DFT results

Compound  Symmetry  Case  Functional  Remark  Result
HfIrGa2  Cmcm  -  r2SCAN meta-GGA  -  volume per atom 16.4 Å³/atom
trigonal BaCd₂AsP  P3m1, #156  -  r2SCAN+rVV10  -  electron DOS effective mass 0.43 mₑ; effective conduction band density of states (300 K) 7.2e+18 cm^-3; spacing of the two lowest CBs 0.14 eV; effective hole mass 0.38 mₑ; hole density-of-states effective mass 0.75 mₑ; effective valence band density of states (300 K) 1.6e+19 cm^-3
triclinic CuU₃O₁₀  P1̄, #2  -  r2SCAN meta-GGA  -  highest phonon frequency ω_max 913 cm⁻¹; highest LO phonon frequency at Γ 913 cm⁻¹; arithmetic mean of the phonon frequencies 317 cm⁻¹; Debye temperature from the first moment of the phonon density of states 608 K; widest phononic band gap 22 cm⁻¹; zero-point vibrational energy (ZPVE) 58.9 meV/atom
monoclinic ordered Sn₀.₅Ge₀.₅Se  Pm, #6  -1.5% uniaxial deformation along [010]  DFT-LDA  -  hole conductivity effective mass (directional harmonic mean) 0.329 mₑ
cubic La₃AlC  Pm3̄m, #221  -  r2SCAN meta-GGA  -  ratio of absorption cross-section to particle volume for a small sphere suspended in water at wavelengths of 400 to 700 nm 21 μm²/μm³; ratio of absorption cross-section to particle volume for a small sphere suspended in water at wavelengths of 700 to 1350 nm 5.3 μm²/μm³
monoclinic Ca₂ZrSnO₆  Pm, #6  -  DFT (PBEsol)  -  density ρ 4.688 g cm⁻³; mean nearest-neighbor separation 2.091 Å; unit cell dimension a 4.088 Å; lattice parameter b 4.037 Å; unit-cell parameter c 8.292 Å; β angle of the conventional unit cell 91.52 °
Ca2Ag12Ga5  R-3m  -  r2SCAN meta-GGA  -  bare Drude plasma energy 4.08 eV; minimum unscreened plasma energy over polarizations 3.89 eV; first (lowest) plasmon energy 9.08 eV; −ε1/ε2 at 633 nm 1.4; total solar absorptance of an opaque surface 24 %; fraction of daylight transmitted by a 10-nm-thick film 31 %
orthorhombic NbTe₅  Cmcm, #63  (041) surface  r2SCAN+rVV10  -  WF 4.41 eV
a-As₃₁Se₂₉Te₂₃Ge₁₇  -  -  r2SCAN with HSE06's shift  a learned potential made the glass; this method failed a lab check: Tauc gap, between like materials  theoretical Tauc band gap 1.08 eV
monoclinic Mg₃Ta₂O₈  C2/c, #15  -  r2SCAN meta-GGA  -  theoretical minimum direct band gap 5.14 eV; theoretical band gap with SOC 5.08 eV
Sc4ZrGa5  P4/mmm  -  r2SCAN meta-GGA  -  Néel temperature 132 K; mean-field transition temperature TMF 208 K; θCW 152 K
tetragonal CaMg₂Ag₄  I4/mmm, #139  lattice fixed to that of BaMg₂Ag₄  r2SCAN meta-GGA  doubtful  DOS near EF (about ±0.2 eV) 0.353 states/eV per atom